When a Zr-on-Sc substitution (Zr_Sc) (next to 6 Cl) in Sc7NiCl12 in #148 (substituted fraction x = 1/14) is calculated with HSE06 hybrid DFT (remark: doubtful), the theoretical widest gap near the Fermi level is 0.445 eV.

When MnAs2Se4 in C2/m is calculated with r²SCAN+rVV10, the volume is 23.7 Å³/atom.

We ran r²SCAN with HSE06 band edges on a Ti-site vacancy (V_Ti) in TiO2(B) (Wyckoff position 4i (0.19, 0, 0.78), at the chemical potential limit that most favours the defect) and found that its formation energy with Fermi level at valence band top (charge +2) is 3.43 eV, its formation energy with Fermi level at valence band top (charge +1) is 3.96 eV, its formation energy with Fermi level at valence band top (charge 0) is 5.38 eV, its formation energy with Fermi level at valence band top (charge -1) is 7.41 eV, its formation energy with Fermi level at valence band top (charge -2) is 9.51 eV and its formation energy with Fermi level at valence band top (charge -3) is 11.86 eV.

We ran r²SCAN+rVV10 on dicobalt silicide (001) (Pnma) with a lutetium monosulfide (100) (Fm-3m) overlayer and found that its work of separation is 2.96 J/m², its shortest distance across is 2.27 Å and its contact potential is -2.36 eV.

When Mg2Cl3Br in #25 is calculated with rVV10 (remark: doubtful), the hole mass (harmonic mean over directions) is 1.791 m_e.

We ran r²SCAN+rVV10 on KYGeS4 in #4 (temperature: 300 K) and found that its lattice thermal conductivity is 1.2 W/(m K), its isotopically pure lattice thermal conductivity is 1.2 W/(m K), its lattice thermal conductivity in 100 nm grains is 0.96 W/(m K), its lattice thermal diffusivity is 0.78 mm²/s, its isochoric heat capacity is 1.52 MJ/(m³ K) and its heat capacity weighted anharmonic linewidth percent of frequency is 2.8.

We ran r2SCAN meta-GGA on Cd2GeP4 in #62 (temperature: 300 K) and found that its median free path (heat carriers) is 98 nm, its median speed (heat carriers) is 2.2 km/s and its median lifetime (heat carriers) is 46 ps.

When La5GaSe8 in I-4 is calculated with r²SCAN+rVV10 shifted to the HSE06 gap, the theoretical onset above band gap is 0.67 eV, the onset of direct absorption at 10 per μm is 2.84 eV, the direct absorption at 589 nm is 0.00 per μm and the efficiency of an ideal solar cell 0.5 μm thick by direct absorption is 11.4 %.

We ran r²SCAN+U on CaCoTe2O8 in #65 and found that its energy above hull is 109 meV/atom, its density is 5.44 g/cm³ and its formation energy with spin-orbit coupling is -1.539 eV/atom.

We ran HSE06 hybrid DFT on C4H7BrINO2 in #9 and found that its formation energy is -0.39 eV/atom.

We ran r²SCAN+rVV10 on GdGePO in #166 and found that its hole mass (in the ab plane) is 1.2 m_e and its hole mass (along c) is 0.55 m_e.

We ran GGA-PBEsol on CeZnIn in #194 ((11-20) biaxial strain, ε∥ = +2.25%, ε⊥ = 0) (remark: doubtful) and found that its density of states within about 0.2 eV of the Fermi level is 2.462 states/eV per atom and its energy relative to the unstrained cell is 9.770 meV/atom.

When ZnSn(BO3)2 in R-3 (at 600 K) is calculated with r2SCAN meta-GGA, the frequency below which heat is carried in 100 nm grains (50%) is 105 cm-1 and the frequency below which heat is carried in 100 nm grains (90%) is 327 cm-1.

When NbVO5 in #129 is calculated with r2SCAN meta-GGA (remark: has imaginary modes; without LO-TO splitting), the highest zone-center phonon is 993 cm-1.

We ran r2SCAN meta-GGA on YNi6Ga6 in #71 and found that its hydrostatic bulk modulus is 148 GPa.

As measured, SrZrO3 (Pnma) has a density of 5.45 g/cm³. When SrZrO3 in P4/mbm is calculated with r2SCAN meta-GGA, the energy above hull is 17 meV/atom, the cohesive energy is 6.78 eV/atom and the density is 5.40 g/cm³.